Simulation summary

We ran HSE06 + spin-orbit coupling on n-type conduction in LiLa2HO3 (space group Immm) and found that its S at carrier concentration 1e+18 cm⁻³ and T = 300 K is -500 μV/K, its S at carrier concentration 1e+19 cm⁻³ and T = 300 K is -304 μV/K, its S at carrier concentration 1e+20 cm⁻³ and T = 300 K is -131 μV/K and its S at carrier concentration 1e+21 cm⁻³ and T = 300 K is -24 μV/K.

When holes in Y3ScS6 (space group P21/m) is calculated with HSE06 + spin-orbit coupling, the S at carrier concentration 1e+18 cm⁻³ and T = 300 K is 492 μV/K, the S at carrier concentration 1e+19 cm⁻³ and T = 300 K is 296 μV/K and the S at carrier concentration 1e+20 cm⁻³ and T = 300 K is 118 μV/K.